First-principles data

rhombohedral NaScAg2Cl6 (R3), under 6 GPa
functional: MACE-MPA-0 (machine-learned potential)
cell volume per atom: 21.5 Å³ per atom

AgCd2GaSe4 (Fmm2)
functional: PET-OMat-S (machine-learned potential)
cell volume per atom: 27.8 Å³ per atom